formula & space group & case & experiment & method & remark & result \\
\hline
VRu$_{2}$Ge & P4/mmm & - & - & r2SCAN & - & unscreened Drude plasma energy 2.06 eV; minimum unscreened ħω_p over polarizations 1.90 eV; lowest plasmon frequency 19.59 eV; solar energy absorption of an opaque layer 43 %; fraction of daylight transmitted by a 10-nm-thick film 11 %; spectral width of the hyperbolic regime 0.00 eV \\
ZrZnGa & P63/mmc & - & - & r2SCAN & - & cell volume per atom 17.1 A^3/atom \\
α-LiAlH4 & P21/c & (10-2) surface & - & r2SCAN & - & specific surface energy 0.22 J m⁻² \\
CrIn$_{3}$O$_{6}$ & R-3 & - & - & r2SCAN+DMFT at 600 K & - & magnetic-ion share of the DOS at whichever edge of that gap has the smaller share 1 % \\
lithium manganese tin chloride Li₂MnSnCl₈ & P2/m, No. 10 & - & - & r2SCAN+U+rVV10 & - & formation energy from the elements -1.54 eV atom⁻¹ \\
CuAg$_{2}$AsO$_{4}$ & P1 & hydrogen in an interstitial position ($\mathrm{H_{i}}$), at the chemical potential limit most favorable to the defect & - & r2SCAN with HSE06 band edges & - & formation energy at the VBM for charge state +1 0.27 eV; formation energy at the VBM for charge state 0 1.25 eV; formation energy at the VBM for charge state -1 2.96 eV \\
ZnAg$_{2}$GeTe$_{4}$ & I-4 & temperature: 300, bands: hse06, carriers: electrons, doping: 19 & - & strained cells' stresses (r2SCAN+rVV10) & - & longitudinal modulus M passed to AMSET 71 GPa \\
Au7In2Ga2 & C2/m & at 15 GPa & - & HSE06 & - & calculated VBM–CBM gap 0.00 eV \\
AuSrBaAs & F-43m & - & - & r2SCAN & - & powder d$_{eff}$ 34.9 pm/V; maximum second-order NLO coefficient d for co-polarized fundamental and SH waves 47.7 pm/V; index of refraction 4.064; Miller coefficient 0.009 pm/V \\
ullmannite-type PdSbTe & - & - & - & r2SCAN & - & stiffness coefficient c$_{11}$ 145 GPa; stiffness coefficient c$_{12}$ 55.5 GPa; stiffness coefficient c$_{44}$ 30.7 GPa \\
Zn$_{3}$S$_{2}$Se & P31m & (10-10) face, thickness t = 5.8 Å & - & HSE06 & - & calculated VBM–CBM gap 3.66 eV \\
Mg$_{2}$AcCa & Fm-3m & - & - & r2SCAN & - & colour parameter L* 80; CIE a* 3; CIE b* -2; C* value in CIELAB color space 4 \\
Li2CdGeS4 & Pmn21 & at 300 K & - & r2SCAN & - & phononic part of the thermal conductivity for heat flow along the crystallographic a axis 6.3 W m⁻¹ K⁻¹; κ$_{L}$ along b 3.5 W m⁻¹ K⁻¹; κ$_{L}$ along c 5.1 W m⁻¹ K⁻¹ \\
In$_{3}$Ni$_{2}$La$_{3}$ & C2/m & - & - & r2SCAN & - & unscreened Drude plasma energy 2.12 eV; minimum unscreened ħω_p over polarizations 1.74 eV; lowest plasmon frequency 12.01 eV; LSPR quality factor −ε′/ε″ (λ = 633 nm) 0.08; solar energy absorption of an opaque layer 43 %; fraction of daylight transmitted by a 10-nm-thick film 24 % \\
MnAu5 & P-62m & at 9 GPa & - & PBEsol+SOC & - & near-Fermi-level density of states (DOS, window half-width ≈ 0.2 eV) 0.422 states/eV per atom; maximum spin magnetic moment on a single atom 3.910 μ_B; maximum absolute site-resolved orbital moment m$_{orb}$ 0.067 μ_B \\
platinum(II) sulfide & P4$_{2}$/m & nitrogen substitutional on sulfur ($\mathrm{N_{S}}$), at the chemical potential limit most favorable to the defect & - & r2SCAN with HSE06 band edges & - & formation energy at the VBM for charge state 0 3.96 eV; formation energy at the VBM for charge state -1 4.02 eV \\
Pt$_{6}$NiW & I4/mmm & - & - & r2SCAN & - & mean Bader atomic volume of tungsten 12.2 Å^3; mean Bader atomic volume of nickel 10.0 Å^3; mean Bader atomic volume of platinum 16.0 Å^3 \\
tetragonal scheelite BVO & - & - & BiVO4 (monoclinic scheelite): static permittivity = 68 (ceramic, at microwave frequency) & r2SCAN & - & static k value 74.7 \\
film of 4H SiC (11-20) on Cmcm InBr (010), fit 2 & - & - & - & r2SCAN+rVV10 with HSE06 band edges & - & valence band offset (SiC relative to InBr) -0.785 eV; conduction band offset (SiC relative to InBr) 1.05 eV \\
PtHfSi & F-43m & - & - & PET-MAD-S 1.6+D3(BJ) (machine-learned potential) & - & formation energy from the elements -1.08 eV atom⁻¹ \\
BaSe2S & P-421m & -3% uniaxial strain along [100], other dimensions held & - & HISS & without LO-TO splitting & highest phonon wavenumber at q = 0 (without LO–TO splitting) 421 1/cm \\
PtSnZrS$_{6}$ & P3m1 & - & - & GLLB-SC & - & calculated min. direct gap 2.046 eV \\
SnMnBa$_{2}$Te$_{5}$ & Cmc2$_{1}$ & - & - & r2SCAN+rVV10 & - & net magnetic moment μ 0.00 μB/atom \\
Sr4SbAsO & I4mm & at 300 K & - & r2SCAN+rVV10 & - & median mean free path of heat-carrying phonons 24 nm; median phonon group velocity (heat-carrying modes) 2.4 km/s; τ$_{median}$ of heat-conducting phonons 8.5 ps \\
Ho$_{3}$ONSe$_{2}$ & C2/m & - & - & r2SCAN & - & energy offset between the first and second valence bands 0.00 eV \\
Ba4PN & P2/m & - & - & r2SCAN+rVV10 & - & stiffness coefficient c$_{44}$ 1.1 GPa; stiffness coefficient c$_{55}$ 0.1 GPa; stiffness coefficient c$_{66}$ 13.5 GPa; stiffness coefficient c$_{15}$ 0.0 GPa; stiffness coefficient c$_{25}$ 0.5 GPa; stiffness coefficient c$_{35}$ 0.3 GPa \\
Zn$_{5}$BeO$_{6}$ & P31m & - & - & PBEsol & doubtful & one-third of the trace of the high-frequency dielectric tensor 4.534; average lattice thermal conductivity at 300 K 18.80 W m⁻¹ K⁻¹; lattice contribution to the thermal conductivity normal to the c axis at 300 K 17.84 W m⁻¹ K⁻¹; lattice thermal conductivity κ$_{L}$ along c at 300 K 20.72 W m⁻¹ K⁻¹; average κ$_{L}$ at 300 K (isotopically pure) 20.02 W m⁻¹ K⁻¹; orientationally averaged refractive index in the long-wavelength limit 2.129 \\
CuLa$_{3}$O$_{5}$ & P2$_{1}$/m & ISPIN = 1 & - & r2SCAN & - & mass density 5.91 g/cc; energy of cohesion 6.46 eV atom⁻¹ \\
La$_{4}$SiO$_{8}$ & Pnma & nitrogen substitutional on oxygen ($\mathrm{N_{O}}$), 4c site (0.34, 0.25, 0.76), most favorable growth conditions for this defect & - & r2SCAN with HSE06 band edges & - & formation energy at the VBM for charge state 0 1.89 eV; formation energy at the VBM for charge state -1 3.66 eV \\
AlGaTeSe & P6$_{3}$mc & - & - & r2SCAN+D4 & - & net magnetic moment μ 0.00 μB/atom \\
AlTi$_{5}$ZrSb$_{2}$ & Amm2 & - & - & PBEsol & - & formation energy from the elements -0.42 eV atom⁻¹ \\
CuCo$_{2}$La & Pmmn & - & - & r2SCAN & - & size of the Co NMR quadrupolar coupling C$_{Q}$ 61.4 MHz; position of the highest-frequency peak in the cobalt NQR spectrum 13.1 MHz; electric field gradient V$_{zz}$ at Cu 5.20 ×10²¹ V/m²; η of the EFG at Cu 0.42; size of the Cu NMR quadrupolar coupling C$_{Q}$ 27.7 MHz; position of the highest-frequency peak in the copper NQR spectrum 14.2 MHz \\